First-principles data

cubic Hf3ZrN4 [Pm-3m, #221], (100) facet, slab: large
functional: DFT (r2SCAN)
ΔE_ads(CO) at the r²SCAN level: -1.438 eV